Within r2SCAN+rVV10 with HSE06 band edges, In_{i} in zincblende InSb [F-43m] (in the growth that favours it most) is found to have a formation energy at the VBM for charge state +1 of 1.07 eV and a formation energy at the VBM for charge state 0 of 1.43 eV.
Within r2SCAN with HSE06 band edges, V_{Ag} in CdCuAgSiSe4 [I-4] (in the growth that favours it most) is found to have a formation energy at the VBM for charge state 0 of 0.88 eV and a formation energy at the VBM for charge state -1 of 0.96 eV.
F_{i} in ZrSrF6 [Cmme] (in the growth that favours it most) was studied in r2SCAN with HSE06 band edges, where its formation energy at the VBM for charge state +1 equals 1.02 eV, its formation energy at the VBM for charge state 0 equals 1.90 eV and its formation energy at the VBM for charge state -1 equals 4.84 eV.
S_{In} in In5Bi3S12 [C2/m] (site 2a at 0 0 0, in the growth that favours it most) was studied in r2SCAN with HSE06 band edges, where its formation energy at the VBM for charge state +1 equals 0.76 eV, its formation energy at the VBM for charge state 0 equals 1.51 eV and its formation energy at the VBM for charge state -1 equals 2.29 eV.
Within r2SCAN+rVV10 with HSE06 band edges, Te_{Ge} in Y4GeTe4 [C2/m] (in the growth that favours it most) (remark: further charges may be stable; Its formation energy is below zero at every Fermi level, so either the crystal takes up this defect in bulk, or a competing phase that would limit it isn't listed) is found to have a formation energy at the VBM for charge state +2 of -0.71 eV, a formation energy at the VBM for charge state +1 of -0.56 eV and a formation energy at the VBM for charge state 0 of -0.40 eV.
V_{O} in monoclinic Y2O3 [C2/m] (site 4i at 0.03 0 0.66, in the growth that favours it most) was studied in r2SCAN with HSE06 band edges (remark: further charges may be stable), where its formation energy at the VBM for charge state +2 equals -7.44 eV, its formation energy at the VBM for charge state +1 equals -3.75 eV, its formation energy at the VBM for charge state 0 equals 0.62 eV, its formation energy at the VBM for charge state -1 equals 5.74 eV and its formation energy at the VBM for charge state -2 equals 11.16 eV.
Cl on O's site in Li7TaO6 [R3] (site 9b at 0.06 0.35 0.93, in the growth that favours it most) was studied in r2SCAN with HSE06 band edges (remark: further charges may be stable), where its formation energy at the VBM for charge state +1 equals -2.12 eV, its formation energy at the VBM for charge state 0 equals 3.09 eV and its formation energy at the VBM for charge state -1 equals 9.91 eV.
Within r2SCAN with HSE06 band edges, Bi on In's site in bixbyite In2O3 [Ia-3] (site 24d at 0.28 0 0.25, in the growth that favours it most) (remark: further charges may be stable) is found to have a formation energy at the VBM for charge state +2 of -2.81 eV, a formation energy at the VBM for charge state +1 of -1.27 eV and a formation energy at the VBM for charge state 0 of 0.55 eV.
Within r2SCAN+rVV10 with HSE06 band edges, V_{K} in AlK3P2 [P-1] (site 2i at 0.33 0.62 0.48, in the growth that favours it most) (remark: further charges may be stable) is found to have a formation energy at the VBM for charge state -1 of 1.18 eV.
Interstitial Tl in Tl3BSe3 [P21/m] (in the growth that favours it most) was studied in r2SCAN+rVV10 with HSE06 band edges, where its formation energy at the VBM for charge state +1 equals 0.81 eV and its formation energy at the VBM for charge state 0 equals 1.78 eV.
Bi vacancy in BiTaO4 [Pnna] (in the growth that favours it most) was studied in r2SCAN with HSE06 band edges, where its formation energy at the VBM for charge state +3 equals 2.29 eV, its formation energy at the VBM for charge state +2 equals 2.70 eV, its formation energy at the VBM for charge state +1 equals 3.62 eV, its formation energy at the VBM for charge state 0 equals 4.94 eV, its formation energy at the VBM for charge state -1 equals 6.50 eV and its formation energy at the VBM for charge state -3 equals 8.34 eV.
Within r2SCAN with HSE06 band edges, Al_{Mg} in MgCaP2O7 [P-1] (in the growth that favours it most) (remark: further charges may be stable) is found to have a formation energy at the VBM for charge state +1 of -2.76 eV and a formation energy at the VBM for charge state -1 of 9.99 eV.
Within r2SCAN+rVV10 with HSE06 band edges, Sn_{Sb} in wurtzite GaSb (in the growth that favours it most) is found to have a formation energy at the VBM for charge state 0 of 0.36 eV and a formation energy at the VBM for charge state -1 of 0.38 eV.
Cl_{O} in V2CaO6 [C2/m] (site 4i at 0.09 0 0.73, in the growth that favours it most) was studied in r2SCAN with HSE06 band edges, where its formation energy at the VBM for charge state +1 equals -1.73 eV and its formation energy at the VBM for charge state 0 equals 0.86 eV.
Within r2SCAN with HSE06 band edges, interstitial H in CaAl2O(BO3)2 [R-3c] (in the growth that favours it most) is found to have a formation energy at the VBM for charge state +1 of -2.34 eV and a formation energy at the VBM for charge state -1 of 5.71 eV.
Sn_{Bi} in InBiTeS2 [P2_1/m] (in the growth that favours it most) was studied in r2SCAN+rVV10 with HSE06 band edges (remark: further charges may be stable), where its formation energy at the VBM for charge state +1 equals -0.22 eV, its formation energy at the VBM for charge state 0 equals 0.48 eV and its formation energy at the VBM for charge state -1 equals 1.16 eV.